Computed values

Ca5TeSe4 (space group I4/m) by r2SCAN+rVV10 => heat of formation -2.2 eV atom⁻¹
amorphous O60Sn20Zn20, oxygen vacancy (V_O), site-averaged, electron reservoir at the VBM and atomic reservoir of O2 molecules by DFT-HSE06 (remark: this method failed its lab check; a learned potential made the glass; only 1 of 6 sites gave a value; the carrier often lies away from the defect) => ΔHf of the defect, charge state -1 6.83 eV
Ta7Ir6 (space group R-3m), (10-11) surface, 4.5 Å thick film by HSE03 => theoretical band gap 0.0 eV
Na4AcO4 (space group C2/m) by DFT-r2SCAN => DOS at the Fermi level (SOC included) 0.37 per eV per atom
BaIr2PdGa4 (space group R-3m) by DFT-r2SCAN => imaginary part of the interband dielectric function at 3 eV 8.4, imaginary part of the interband dielectric function at 5 eV 5.8
X2-yttrium monosilicate, interstitial oxygen (O_i) by r2SCAN with HSE06 band edges (remark: further charges may be stable) => charge-state transition level (1+/2+) referenced to the VBM 0.97 eV, charge-state transition level (1+/2+) under the CBM 5.54 eV, charge-state transition level (0/1+) referenced to the VBM 1.09 eV, charge-state transition level (0/1+) under the CBM 5.42 eV, charge-state transition level (2-/0) referenced to the VBM 2.95 eV, charge-state transition level (2-/0) under the CBM 3.56 eV
InP0.5As0.5/InP heterojunction, pseudomorphic on InP(001) by HSE06 with spin–orbit coupling => conduction band lineup (InP measured from InP0.5As0.5) 0.232 eV, valence band lineup (InP0.5As0.5 measured from InP) 0.318 eV, theoretical band gap of InP0.5As0.5 0.834 eV, theoretical band gap of InP 1.38 eV
C2/c Pd5B2 (100)/Fm-3m PaN (110) by r2SCAN+rVV10 => work of separation 3.42 J m-2, shortest distance across the interface 2.12 Å, work function of Pd5B2 minus that of PaN 1.66 eV
LuWO4Cl (space group C2/m) by r2SCAN shifted to the HSE06 gap => direct absorption onset at α = 1 μm⁻¹ 5.14 eV, theoretical absorption threshold measured from the band-gap energy 0.62 eV, direct absorption onset at α = 10 μm⁻¹ 5.82 eV, absorption coefficient at 589 nm from direct transitions 0.00 per μm, η_max of an ideal 0.5 μm thick solar cell (direct transitions only) 0.0 %
Ba4CdRu3O12 (space group C2/m) by DFT-r2SCAN => me* 16.00 mₑ
SrLaCu3 (space group Cmcm) by DFT-r2SCAN => elastic stiffness C44 11.6 GPa, elastic stiffness C55 13.2 GPa, elastic stiffness C66 13.8 GPa
PtCu15Au4 (space group P4/mmm) by DFT-r2SCAN => heat of formation -0.1 eV atom⁻¹